{"compound": "Sc2RuPt", "space_group": "P4/mmm", "method": "r²SCAN", "shear modulus [GPa]": 72.9, "Young's modulus [GPa]": 189, "Poisson ratio": 0.30, "density [g/cm³]": 9.50, "hydrostatic bulk modulus [GPa]": 156, "universal anisotropy index": 0.12}
{"compound": "Cu5Ge", "space_group": "R32", "method": "r²SCAN", "shear modulus [GPa]": 44.4, "Young's modulus [GPa]": 121, "Poisson ratio": 0.37, "density [g/cm³]": 9.00, "hydrostatic bulk modulus [GPa]": 151, "universal anisotropy index": 0.70}
{"compound": "Sc8Ru2Pd", "space_group": "Imm2", "method": "r²SCAN", "shear modulus [GPa]": 20.6, "Young's modulus [GPa]": 57.4, "Poisson ratio": 0.39, "density [g/cm³]": 4.96, "hydrostatic bulk modulus [GPa]": 87.0, "universal anisotropy index": 1.3}
{"compound": "YBiGaSbO7", "space_group": "Ima2", "method": "r²SCAN", "shear modulus [GPa]": 81, "Young's modulus [GPa]": 207}